[r²SCAN] RhOsO4 [Cmmm] (remark: The state that began with all its spins parallel has lost its moments, and lies 7.7 meV per spin above this order in r2SCAN, which is far less than parallel spins do in the model. So its spins don't follow the model, and none of these values can be relied on): average on-site plus induced spin moment μs per Os = 0.31 μB
[r²SCAN] rhombohedral rubidium lithium iridium oxide (RbLi6IrO6) [R-3m, no. 166]: average on-site plus induced spin moment μs per Ir = 2 μB
[r²SCAN] orthorhombic tantalum iron silicide (TaFeSi) [Pnma, no. 62]: average on-site plus induced spin moment μs per Fe = 2.03 μB
[r2SCAN+U] monoclinic copper hydrogen selenite (Cu(HSeO3)2) [P21/c, no. 14]: average on-site plus induced spin moment μs per Cu = 1 μB
[r²SCAN] rhombohedral SrCa2SbO6 [R-3, no. 148]: average on-site plus induced spin moment μs per O = 0.17 μB
[r²SCAN] tetragonal intermetallic V2NiGa [P4/mmm, no. 123] (remark: The state that began with all its spins parallel has lost its moments, and lies 42 meV per spin above this order in r2SCAN, which is far less than parallel spins do in the model. So its spins don't follow the model, and none of these values can be relied on): average on-site plus induced spin moment μs per V = 1.32 μB
[r²SCAN] tetragonal NiIrSbO6 [P42nm, no. 102]: average on-site plus induced spin moment μs per Ni = 1.93 μB, average on-site plus induced spin moment μs per Ir = 1.68 μB
[r²SCAN] trigonal strontium iron rhodium oxide (SrFeRhO6) [P312, no. 149]: average on-site plus induced spin moment μs per Fe = 2.75 μB, average on-site plus induced spin moment μs per Rh = 1.74 μB
[r2SCAN+U+rVV10] monoclinic copper(II) chloroaluminate (CuAl2Cl8) [P21/c, no. 14]: average on-site plus induced spin moment μs per Cu = 1 μB
[r²SCAN] SrRuF6 [P-1] (remark: Some of its fitted couplings may be false, so none of these values can be relied on): average on-site plus induced spin moment μs per Ru = 2 μB
[r2SCAN+U] RbFeMo2O8 [P-3]: average on-site plus induced spin moment μs per Fe = 5 μB
[r²SCAN] tetragonal YFe2SiB [I4mm, no. 107]: average on-site plus induced spin moment μs per Fe = 1.82 μB
[r²SCAN] cubic rubidium lithium copper chloride (RbLi4Cu3Cl12) [Im-3, no. 204]: average on-site plus induced spin moment μs per Cu = 0.66 μB
[r2SCAN+U] GaCrTeO6 [P42nm]: average on-site plus induced spin moment μs per Cr = 3 μB
[r2SCAN+U] orthorhombic iron difluoride (FeF2) [Pbca, no. 61]: average on-site plus induced spin moment μs per Fe = 4 μB
[r²SCAN] tetragonal cadmium manganese telluride (Cd3Mn2Te5) [I-4m2, no. 119]: average on-site plus induced spin moment μs per Mn = 4.89 μB